Calculated properties

## La2RuCuZn (space group P21/m)
DFT (r2SCAN) results
bandwidth of hyperbolic dispersion: 0.00 eV
average imaginary part of the interband relative permittivity (800–2500 nm): 44

## LiZnF4 (space group P21/c)
DFT (r2SCAN) results
spin splitting between the valence band edges: 0.13 eV
conduction band edge splitting ΔEc between spin channels: 7.02 eV

## Hg2TeO5 (space group C2/c)
derived from HSE06, and from the study of doping limits (r2SCAN, against HSE06's band edges) results
energy difference between the n-type and p-type doping limits: 0.90 eV

## wurtzite magnesium telluride, strained +3% in shear between [11-20] and [1-100]
hybrid DFT (HSE06) results
calculated bandgap energy: 3.23 eV
experiment: unstrained MgTe (β, wurtzite, P63mc): band gap 3.49 eV (direct)